{"compound": "SrCuNpO5", "space_group": "P-1, no. 2", "method": "r2SCAN meta-GGA", "unit cell volume [Å³]": 239.2, "number of formula units Z": 2}